Simulation summary

HSE06 gives CaSn(PO4)2 (C2/c) an optical dielectric constant of 2.75, a refr. index of 1.66, a birefringence Δn of 0.018, a reflectance in the transparent region below the gap of 0.061 and an electronic polarizability volume of 13.2 Å³ per formula unit.
HSE06 predicts that Ba2Na2O2S4U (P-1) has an optical dielectric constant of 4.41, a refr. index of 2.10, a birefringence Δn of 0.256, a reflectance in the transparent region below the gap of 0.126 and an electronic polarizability volume of 32.7 Å³ per formula unit.
r2SCAN+U and HSE06 gives SrMn2(PO4)2 (P-1) an optical dielectric constant of 2.76, an ε_ion of 6.34, a refr. index of 1.66, a birefringence Δn of 0.015, a reflectance in the transparent region below the gap of 0.062 and an electronic polarizability volume of 15.2 Å³ per formula unit.
HSE06 gives Se2Te (C2) an optical dielectric constant of 13.4, a refr. index of 3.66, a birefringence Δn of 0.889, a reflectance in the transparent region below the gap of 0.325 and an electronic polarizability volume of 16.6 Å³ per formula unit.
r2SCAN+rVV10 and HSE06 gives C4H4MnN8O2 (P2_1/c) an optical dielectric constant of 3.63, an ε_ion of 2.26, a refr. index of 1.91, a birefringence Δn of 0.555, a reflectance in the transparent region below the gap of 0.097 and an electronic polarizability volume of 22.1 Å³ per formula unit.